{"formula": "FeOs2O8", "sg": "P-3", "xc": "HSE06", "calculated bandgap E_g for a single spin orientation [eV]": 3.90}